## zinc-blende BeS, +1.5% strain applied along the [111] axis
DFT-PBEsol results
Hill shear modulus: 65.45 GPa
isotropic Young's modulus in the Voigt–Reuss–Hill (VRH) scheme: 159.3 GPa
strain energy Es: 1.732 meV/atom
applied uniaxial stress (σ > 0 for tension): 2.839 GPa
Voigt-Reuss-Hill Poisson ratio ν_VRH: 0.217